Computed values

Calculations on AgTl₂GaF₆ in P3̄m1, trigonal with PET-MAD-S 1.6 (machine-learned potential) yield a unit cell volume of 181.9 Å³, a number of formula units Z of 1 and a volume per atom of 18.19 Å³. Calculations on pyrite-type GeN₂ in Pa3̄, cubic with LDA yield a unit cell volume of 99.31 Å³, a number of formula units Z of 4 and a volume per atom of 8.276 Å³. Calculations on IrRh in P4/mmm, tetragonal with PET-OMAD-S (machine-learned potential) yield a unit cell volume of 27.53 Å³ and a number of formula units Z of 1. Calculations on Ba₂Rh₂Zn in Immm, orthorhombic with LDA yield a unit cell volume (Z = 2) of 229.0 Å³. With r2SCAN+rVV10, we obtain for TcZn15Sn16Sb16P16 in P1 a unit cell volume (64 atoms) of 1684 Å³ and a volume per atom of 26.31 Å³. Calculations on KClF₆ in R3̄m, rhombohedral with BEEF-vdW yield a unit cell volume (hexagonal axes) of 390.4 Å³ and a number of formula units Z of 3. Calculations on Fe3GeO4 in I-42m with r2SCAN (remark: not the ground state) yield a volume of the conventional unit cell (16 atoms) of 204.4 Å³. With r2SCAN, we obtain for DyVO₃ in Pnma, orthorhombic a volume of the unit cell (20 atoms) of 223.6 Å³.